| crystal | symmetry | system | method | result |
|---|---|---|---|---|
| B₂NP | I-42d | (110)-plane biaxial strain: +1% | HSE06@PBE | calculated direct band gap 3.313 eV |
| MoSeS | P-3m1 | - | a calculation of masses (PBEsol's bands fitted to HSE06's, without spin-orbit coupling) | assured electron density-of-states effective mass (HSE06) 2.27 m_0 |